Within optB86b-vdW, Pt2K2Ge (P-3m1) is found to have a sliding barrier ΔE_slide of 0.19 meV Å⁻² and an interlayer sliding barrier (at the harder gap if there are two) of 0.19 meV Å⁻². Within r2SCAN+rVV10, YTe2S (Cmcm) is found to have a sliding barrier ΔE_slide of 4.43 meV Å⁻² and an interlayer sliding barrier (at the harder gap if there are two) of 4.43 meV Å⁻².